Calculated properties

## Ba2SrReO6 (space group R-3)
r2SCAN results
electron effective mass: 2.50 electron masses